{"compound": "CrPd6Cu2", "space_group": "C2/m", "method": "r²SCAN", "field gradient Vzz (Cr) [×10²¹ V/m²]": -2.02, "field gradient's asymmetry (Cr)": 0.84, "quadrupole coupling size (Cr) [MHz]": 7.34, "highest NQR line (Cr) [MHz]": 4.08, "field gradient Vzz (Cu) [×10²¹ V/m²]": -0.94, "field gradient's asymmetry (Cu)": 0.29}
{"compound": "LaRh₂Zn₃", "space_group": "P6/mmm", "method": "r²SCAN", "field gradient Vzz (Zn) [×10²¹ V/m²]": 6.67, "field gradient's asymmetry (Zn)": 0.32, "quadrupole coupling size (Zn) [MHz]": 19.7, "highest NQR line (Zn) [MHz]": 5.79}
{"compound": "RaMg₂Sb₂", "space_group": "P3̄m1", "method": "r2SCAN+rVV10", "field gradient Vzz (Sb) [×10²¹ V/m²]": -0.75, "field gradient's asymmetry (Sb)": 0.00, "quadrupole coupling size (Sb) [MHz]": 9.89, "highest NQR line (Sb) [MHz]": 2.97}
{"compound": "CaPdGaGe₂", "space_group": "I4̄m2", "method": "r²SCAN", "field gradient Vzz (Ge) [×10²¹ V/m²]": -5.87, "field gradient's asymmetry (Ge)": 0.66, "quadrupole coupling size (Ge) [MHz]": 27.8, "highest NQR line (Ge) [MHz]": 4.47}